Compound; Space group; Functional; Result
Sr2ReO4; I4/m; HSE06; "cell volume V 480.8 Å³; number of formula units Z 4; volume per atom 17.17 Å³"
scandium antimonide; P6_3/mmc; MACE-MPA-0 (machine-learned potential); cell volume V (Z = 4) 206.4 Å³
Ca4Ge2S3; R-3m; r2SCAN+rVV10; "cell volume V (hexagonal axes) 622.4 Å³; number of formula units Z 3"
Ca4NBiTe; Cmcm; r2SCAN+rVV10; "cell volume V 733.0 Å³; number of atoms in the cell 28"
1T-hafnium diselenide; P-3m1; optB88-vdW; "cell volume V 77.20 Å³; number of formula units Z 1"
C8H9NO6; Pc; r2SCAN+rVV10; "cell volume V 449.8 Å³; number of formula units Z 2; volume per atom 9.370 Å³"
BaLaTi2O5; P4/mmm; PBEsol+U; "cell volume V 120.3 Å³; number of formula units Z 1; volume per atom 13.36 Å³"
CdTe3; Im-3m; r2SCAN; "cell volume V (Z = 2) 242.0 Å³; volume per atom 30.25 Å³"
potassium orthovanadate; Pnma; r2SCAN; cell volume V (Z = 4) 580.2 Å³
K2SiOTe2; Cmc2_1; r2SCAN; "cell volume V 774.0 Å³; number of atoms in the cell 24"
Ta2AsP; Pmm2; PET-OMAD-S (machine-learned potential); "cell volume V 65.19 Å³; number of formula units Z 1"
RbAg3Br4; I-42m; r2SCAN; "cell volume V 481.3 Å³; number of atoms in the cell 16"
ZrZn5; Cmmm; PET-OMat-S (machine-learned potential); cell volume V (12 atoms) 194.4 Å³
CsAg5Te3; P4_2/mnm; LDA; cell volume V (Z = 4) 899.6 Å³
Au6CdBi; Pmm2; r2SCAN; cell volume V (8 atoms) 154.9 Å³
Sr2TeS; R-3m; r2SCAN+rVV10; "cell volume V (hexagonal axes) 382.1 Å³; number of formula units Z 3"